HSE06 hybrid DFT gives cubic GeNi$_2$S$_4$ (space group Fd-3m) ((001)-plane biaxial strain: +3%) (remark: doubtful: the cells may differ in a second way, such as a distortion that only some of them made, so their differences needn't come from the stated change) a theoretical band gap of 0.00 eV. HSE06@PBE gives monoclinic CdMg$_3$Te$_6$Zn$_2$ (space group Cm) a theoretical band gap of 2.34 eV. HSE06 hybrid DFT predicts that tetragonal NTiV (space group P4/nmm) has a theoretical band gap of 0.00 eV. HSE06 hybrid DFT predicts that monoclinic AgF$_6$RuTl (space group C2) has a theoretical band gap of 2.45 eV.